First-principles data

r2SCAN+U gives Bi12FeO20 [I222] a mean phonon frequency (Bi) of 103 cm-1, a mean phonon frequency (Fe) of 291 cm-1 and a mean phonon frequency (O) of 358 cm-1.
r²SCAN predicts that LaCuSe2 [P21/c] has an elastic constant (C46) of -3.7 GPa.
r2SCAN+rVV10 gives nickel pyrovanadate (Ni2V2O7) [No. 12] a largest atomic moment of 1.62 μB, a magnetisation of 0.00 T and a lead of parallel spins over the best other order of -4 meV per magnetic atom.
r2SCAN with spin–orbit coupling gives electrons in SrZrTeO6 [P-31c] a Seebeck coefficient at 600 K (doping 1e+18 per cm³) of -619 μV/K, a Seebeck coefficient at 600 K (doping 1e+19 per cm³) of -421 μV/K, a Seebeck coefficient at 600 K (doping 1e+20 per cm³) of -233 μV/K and a Seebeck coefficient at 600 K (doping 1e+21 per cm³) of -72 μV/K.